When S_{F} in Ba2Mg3F10 (C2/m) (atomic position 4i: 0.37, 0, 0.26) is calculated with r2SCAN with HSE06 band edges (remark: further charges may be stable), the E(-/0) - E_VBM is 4.64 eV and the E_CBM - E(-/0) is 4.84 eV.
When interstitial H in Cu2InAlSe4 (I-42m) is calculated with r2SCAN with HSE06 band edges, the E(-/+) - E_VBM is 0.87 eV and the E_CBM - E(-/+) is 0.31 eV.
We ran r2SCAN with HSE06 band edges on V_{Ag} in BaAgSF (P4/nmm) and found that its E(-/0) - E_VBM is 0.07 eV and its E_CBM - E(-/0) is 2.45 eV.
We ran hybrid DFT (HSE06) on V_{F} in NbOF3 (Cmcm) (8g site at (0.22, 0.29, 0.25)) (remark: further charges may be stable) and found that its E(0/+) - E_VBM is 4.03 eV and its E_CBM - E(0/+) is 0.01 eV.
When Ir_{Hf} in a-HfO2 (averaged over sites) is calculated with hybrid DFT (HSE06) (remark: this method failed its lab check; a learned potential made the glass), the E(3-/2-) - E_VBM is 3.70 eV, the E_CBM - E(3-/2-) is 1.91 eV, the E(3-/-) - E_VBM is 3.74 eV and the E_CBM - E(3-/-) is 1.88 eV.
When Ni_{Li} in Rb5LiO2Te (P4/mmm) is calculated with r2SCAN+rVV10 with HSE06 band edges (remark: further charges may be stable; Its formation energy is below zero at every Fermi level, so either the crystal takes up this defect in bulk, or a competing phase that would limit it isn't listed), the E(0/+) - E_VBM is 1.35 eV and the E_CBM - E(0/+) is 0.60 eV.
We ran hybrid DFT (HSE06) on Ge_{i} in Mg2GeO4 (Imma) (remark: further charges may be stable) and found that its E(2+/4+) - E_VBM is 3.40 eV, its E_CBM - E(2+/4+) is 1.53 eV, its E(0/2+) - E_VBM is 4.12 eV and its E_CBM - E(0/2+) is 0.81 eV.
When H_{i} in BaTi4O9 (Pmmn) is calculated with DD-RSH-CAM, the E(0/+) - E_VBM is 4.08 eV and the E_CBM - E(0/+) is 1.59 eV.
We ran r2SCAN with HSE06 band edges on Sn vacancy in HfSnO4 (Cmmm) and found that its E(4-/3-) - E_VBM is 1.85 eV and its E_CBM - E(4-/3-) is 2.27 eV.
When Mg_{Ti} in anatase TiO2 is calculated with DFT (r2SCAN) (remark: the host may rearrange around Mg_Ti(+1)), the E(0/+) - E_VBM is 0.10 eV.
We ran hybrid DFT (HSE06) on N_{Si} in BaSi6ON8 (Imm2) (atomic position 8e: 0.2, 0.34, 0.97) (remark: further charges may be stable) and found that its E(3-/2-) - E_VBM is 3.93 eV and its E_CBM - E(3-/2-) is 1.70 eV.
We ran hybrid DFT (HSE06) on H_{i} in antiperovskite K3OI and found that its E(0/+) - E_VBM is 2.30 eV and its E_CBM - E(0/+) is 0.08 eV.
We ran r2SCAN+rVV10 with HSE06 band edges on H_{i} in hexagonal GaTe (P63/mmc) and found that its E(-/+) - E_VBM is 0.26 eV and its E_CBM - E(-/+) is 0.64 eV.
When Nd on Hg's site in HgCd2S3 (Cmc21) is calculated with r2SCAN+rVV10 with HSE06 band edges (remark: 4f levels left out), the E(0/+) - E_VBM is 1.60 eV and the E_CBM - E(0/+) is 0.01 eV.
We ran r2SCAN with HSE06 band edges on In on Hf's site in CuInHfS4 (Imma) and found that its E(-/0) - E_VBM is 0.02 eV and its E_CBM - E(-/0) is 1.28 eV.
We ran r2SCAN with HSE06 band edges on Cr_{Sn} in Sr2SnO4 (Cmce) and found that its E(+/2+) - E_VBM is 0.97 eV, its E_CBM - E(+/2+) is 3.64 eV, its E(0/+) - E_VBM is 1.66 eV, its E_CBM - E(0/+) is 2.94 eV, its E(-/0) - E_VBM is 2.49 eV and its E_CBM - E(-/0) is 2.11 eV.
We ran hybrid DFT (HSE06) on the Zn_{Cu}–Mg_{Cu} center in cuprite Cu2O (remark: the host may rearrange around Mg_Cu–Zn_Cu(+1); the host may rearrange around Mg_Cu–Zn_Cu(0)) and found that its E(0/+) - E_VBM is 0.83 eV and its E_CBM - E(0/+) is 1.20 eV.
We ran r2SCAN with HSE06 band edges on interstitial Ag in La3AgO6 (P2/m) (remark: further charges may be stable) and found that its E(2+/3+) - E_VBM is 0.80 eV, its E_CBM - E(2+/3+) is 1.67 eV, its E(+/2+) - E_VBM is 1.23 eV, its E_CBM - E(+/2+) is 1.23 eV, its E(0/+) - E_VBM is 1.57 eV and its E_CBM - E(0/+) is 0.90 eV.
We ran r2SCAN with HSE06 band edges on V_{Nb} in double perovskite Ba2TmNbO6 (remark: 4f levels left out) and found that its E(-/3+) - E_VBM is 1.53 eV, its E_CBM - E(-/3+) is 2.97 eV, its E(5-/-) - E_VBM is 2.03 eV and its E_CBM - E(5-/-) is 2.46 eV.
We ran DD-RSH-CAM on O_{N} in orthorhombic Zr3N4 (direct coordinates 0.01 0.25 0.77, Wyckoff symbol 4c) (remark: further charges may be stable) and found that its E(0/+) - E_VBM is 1.97 eV and its E_CBM - E(0/+) is 0.00 eV.
When F_{O} in CuBO2 (I-42d) is calculated with r2SCAN with HSE06 band edges, the E(0/+) - E_VBM is 2.36 eV, the E_CBM - E(0/+) is 0.54 eV, the E(-/0) - E_VBM is 2.40 eV and the E_CBM - E(-/0) is 0.50 eV.
When F on Se's site in GaSe (C2/m) (site 4i at 0.34 0 0.94) is calculated with hybrid DFT (HSE06), the E(-/+) - E_VBM is 1.34 eV and the E_CBM - E(-/+) is 0.81 eV.
We ran DD-RSH-CAM on N_{Se} in trigonal Se (P3121) and found that its E(0/+) - E_VBM is 0.16 eV, its E_CBM - E(0/+) is 1.47 eV, its E(-/0) - E_VBM is 0.81 eV and its E_CBM - E(-/0) is 0.81 eV.
When Rb_{i} in RTP (RbTiO(PO4)) is calculated with hybrid DFT (HSE06) (remark: further charges may be stable), the E(0/+) - E_VBM is 3.90 eV and the E_CBM - E(0/+) is 0.89 eV.